At the GGA-PBEsol level, Cd4Se2STe [#6] shows a volume of the unit cell of 229.1 Å³ and a number of formula units Z of 1.
According to r2SCAN+rVV10, Rb2Ga12Se13 [#1] has a volume of the unit cell (Z = 2) of 1612 Å³ and a volume per atom of 29.85 Å³.
At the r²SCAN level, LiAg2AlF6 [Fm-3m] shows a volume of the unit cell of 442.8 Å³, a number of atoms in the cell of 40 and a volume per atom of 11.07 Å³.
At the r²SCAN level, LiZn2Pt [#225] shows a volume of the unit cell of 220.7 Å³ and a number of formula units Z of 4.
At the r²SCAN level, PbFCl-type BaFI shows a volume of the unit cell (6 atoms) of 176.2 Å³ and a volume per atom of 29.37 Å³.
At the PET-OMAD-S (machine-learned potential) level, MgCd3S2Se2 [#160] shows a volume of the unit cell (hexagonal axes) of 620.7 Å³, a number of formula units Z of 3 and a volume per atom of 25.86 Å³.
At the r²SCAN level, BaTe [#216] shows a volume of the unit cell of 479.0 Å³ and a number of atoms in the cell of 8.
At the r²SCAN level, BaSrAg2S2Se [#8] shows a volume of the unit cell of 377.6 Å³ and a number of atoms in the cell of 14.